First-principles data

YTaN₂O [Pmc2₁] by r2SCAN (remark: doubtful) -> κl,avg (300 K) 3.222 W m⁻¹ K⁻¹, isotropic average of the lattice thermal conductivity tensor at 300 K in the absence of isotopic disorder 3.223 W m⁻¹ K⁻¹